orthorhombic W3MoSe8 [Pmm2, No. 25], neutral O interstitial (O_i), 24-atom supercell; LDA; computed widest gap near the Fermi level 0.416 eV; computed gap between filled and empty levels 0.416 eV
monoclinic GeSi3 [P21/m, No. 11], neutral Si interstitial (Si_i), supercell of 32 atoms, under germanium-rich conditions; PBE; formation energy 3.07 eV
tetragonal DyOs4B4 [P42/n, No. 86]; PBE; volume 12.7 Å³ per atom
trigonal GeSi2As [P-3m1, No. 164]; r2SCAN; density 3.74 g/cm³; energy above competing phases 41 meV/atom; cohesive energy 4.04 eV/atom
tetragonal MgH2; r2SCAN; lattice thermal conductivity in its best direction at 300 K by the Boltzmann equation in r2SCAN 47.70 W/(m K); free path beyond which half of the heat is carried at 300 K by the Boltzmann equation in r2SCAN 40.0 nm; mean lattice thermal conductivity with one isotope of each element at 300 K by the Boltzmann equation in r2SCAN 44.15 W/(m K); share of the heat-carrying phonons' scattering that is by four-phonon collisions at 300 K by the Boltzmann equation in r2SCAN 5 %; lattice thermal conductivity along a at 300 K by the Boltzmann equation in r2SCAN 32.61 W/(m K); lattice thermal conductivity along b at 300 K by the Boltzmann equation in r2SCAN 32.61 W/(m K)
cubic CdTe [F-43m, No. 216], biaxial ε_∥ = +1.5%, (001) plane; HSE06; computed smallest direct gap 1.493 eV; vs experiment: unstrained CdTe (sphalerite, F-43m): band gap = 1.5 eV (at Γ)
hexagonal TaReMoP3 [P-6, No. 174]; PBEsol; resistivity times mean free path, ρλ (in the basal plane) 36.98 10⁻¹⁶ Ω m²; resistivity times mean free path, ρλ (along c) 15.89 10⁻¹⁶ Ω m²; Poisson's ratio (Hill average) 0.262; longitudinal speed of sound in a polycrystal 6.302 km/s; transverse speed of sound in a polycrystal 3.579 km/s; elastic Debye temperature 486.8 K
BeB5P3 [P-43m]; PBE; density 2.86 g/cm³; energy above competing phases 359 meV/atom; cohesive energy 5.03 eV/atom
cubic Mg4Rh3P [Im-3m, No. 229]; r2SCAN; volume 15.0 Å³ per atom
CoSc7I12 [R-3]; r2SCAN; formation energy -1.26 eV per atom
tetragonal Cs2SnI4Br2 [I4/mmm, No. 139]; r²SCAN+rVV10; magnetic moment 0.00 μB per atom
AlB2-type VB2 [P6/mmm, No. 191]; PBE; resistivity times mean free path, ρλ (in the basal plane) 7.632 10⁻¹⁶ Ω m²; resistivity times mean free path, ρλ (along c) 6.280 10⁻¹⁶ Ω m²
trigonal Hg2ZnS3 [P3m1, No. 156]; Stillinger-Weber (force field); elastic constant C44 23.48 GPa; Poisson's ratio (Hill average) 0.350; longitudinal speed of sound in a polycrystal 4.198 km/s; transverse speed of sound in a polycrystal 2.019 km/s; elastic Debye temperature 236.9 K
trigonal Ge3SiC2 [P3m1, No. 156], external pressure of 1 GPa; r²SCAN+rVV10; computed band gap 0.00 eV
trigonal FeNi2Si2 [P-3m1, No. 164]; r2SCAN; density 6.31 g/cm³; cohesive energy 4.93 eV/atom; states at Fermi level 0.432 per eV per atom
trigonal BaMg2N2 [P-3m1, No. 164]; HSE06; computed least direct gap 2.29 eV
hexagonal RbNi3S4 [P6/mmm, No. 191]; PBE; density 3.42 g/cm³; energy above competing phases 11 meV/atom; cohesive energy 3.98 eV/atom; states at Fermi level 0.94 per eV per atom
cubic ZrPt2Zn [Fm-3m, No. 225]; PBE; density 13.42 g/cm³; cohesive energy 5.43 eV/atom; states at Fermi level 0.51 per eV per atom
orthorhombic TaNb3As2P2 [Pmm2, No. 25]; PBEsol; density of states within about 0.4 eV of the Fermi level 0.254 states/eV per atom
monoclinic Li9Sm3Tl4 [C2, No. 5]; r2SCAN; density 6.43 g/cm³; energy above competing phases 45 meV/atom; states at Fermi level 0.43 per eV per atom
NaPtGa [Pnma]; r2SCAN; volume 18.6 Å³ per atom
tetragonal BaCuSnO4 [I4mm, No. 107]; PBEsol (remark: doubtful); density of states within about 0.2 eV of the Fermi level 0.153 states/eV per atom
orthorhombic BaCu2TiSe4 [Ama2, No. 40]; HSEsol; volume 24.1 Å³ per atom
AlZrC2 [R-3m]; PET-OMat-S (machine-learned potential); bulk modulus 178 GPa
trigonal GaAl4N5 [P3m1, No. 156], temperature: 300; Boltzmann equation in PET-MAD (on a structure that the potential relaxed and DFT didn't); mean lattice thermal conductivity at 300 K by the Boltzmann equation in a learned potential 128.9 W/(m K); lattice thermal conductivity in its best direction at 300 K by the Boltzmann equation in a learned potential 164.3 W/(m K); lattice thermal conductivity in its worst direction at 300 K by the Boltzmann equation in a learned potential 58 W/(m K); ratio of the best direction's lattice thermal conductivity to the worst's at 300 K by the Boltzmann equation in a learned potential 2.83; mean lattice thermal conductivity with one isotope of each element at 300 K by the Boltzmann equation in a learned potential 133.0 W/(m K); mean width of the phonons, as a share of their frequency, at 300 K by the Boltzmann equation in a learned potential 0.2 %
trigonal MgGa2S4 [P-3m1, No. 164]; r²SCAN+rVV10; density 3.36 g/cm³; energy above competing phases 8 meV/atom; cohesive energy 3.96 eV/atom
trigonal Cs2Ac(N3)Te2 [P-3m1, No. 164]; HSE06; computed band gap 2.73 eV
orthorhombic ZnGa2As3H3Se [Cmc21, No. 36]; r2SCAN; formation energy -0.27 eV per atom
tetragonal Ta2Nb [I4/mmm, No. 139]; r2SCAN; formation energy 0.00 eV per atom
tetragonal YbNiZnSi2 [I-4m2, No. 119]; r2SCAN; computed band gap 0.00 eV
orthorhombic YbAgSb [Pnma, No. 62]; r²SCAN+rVV10; density 9.36 g/cm³; energy above competing phases -19 meV/atom; cohesive energy 3.51 eV/atom; states at Fermi level 0.34 per eV per atom
orthorhombic Pb2O3 [Pcca, No. 54]; r2SCAN; computed band gap 0.43 eV